Simulation summary

- erbium antimonide Er5Sb3 (P63/mcm, no. 193): r2SCAN+rVV10 volume of the conventional unit cell 416.3 Å³, number of atoms in the cell 16
- intermetallic Au3AgZn2 (P4/mmm, no. 123): DFT (r2SCAN) volume of the conventional unit cell (6 atoms) 97.34 Å³
- BeGa7Al7PbAs16 (C2, no. 5): hybrid DFT (HSE06) volume of the conventional unit cell 1472 Å³, number of formula units Z 2, volume per atom 23.00 Å³
- CoAuSe2Br4 (C2, no. 5): r2SCAN+rVV10 volume of the conventional unit cell (16 atoms) 415.4 Å³
- indium aluminum arsenide InAl2As3 (P3m1, no. 156): DFT (PBEsol) volume of the conventional unit cell (12 atoms) 294.7 Å³
- SnPbGe4S2Te4 (Cm, no. 8): DFT (r2SCAN) volume of the conventional unit cell 665.6 Å³, number of formula units Z 2
- NbTi2O6 (P-31m): DFT (r2SCAN) volume of the conventional unit cell 96.10 Å³, number of atoms in the cell 9
- SnTe2O6 (Pa-3): AM05 volume of the conventional unit cell 627.8 Å³, number of atoms in the cell 36